Calculated properties

Task: estimate the HSEsol result for Zn3MnS4 in P3m1.
Answer: unit cell volume (8 atoms) 159.0 Å³

Task: estimate the rev-vdW-DF2 result for Ag1 Cs3 Rb2 Sb2 in No. 166.
Answer: unit cell volume (hexagonal axes, Z = 3) 1060 Å³ and volume per atom 44.16 Å³

Q: What does DFT-r2SCAN give for Ag1 Cu1 S2 in No. 47?
A: The unit cell volume is 80.72 Å³ and the number of formula units Z is 1.

Task: estimate the DFT-r2SCAN result for rock-salt RbI in No. 225.
Answer: unit cell volume 405.9 Å³ and number of formula units Z 4

Task: estimate the DFT-PBEsol result for C1 Hf2 Sn1 in No. 166.
Answer: unit cell volume (hexagonal axes) 205.7 Å³ and number of atoms in the cell 12

Q: What does DFT-r2SCAN give for Pd1 Pt5 in No. 123?
A: The unit cell volume is 91.38 Å³ and the number of atoms in the cell is 6.

Q: What does DFT-PBEsol give for Ga1 N2 Sc1 in No. 187?
A: The unit cell volume is 48.41 Å³ and the number of formula units Z is 1.

Task: estimate the DFT-r2SCAN result for ordered Hf0.5Zr1.5Pt in No. 99.
Answer: unit cell volume (6 atoms) 118.6 Å³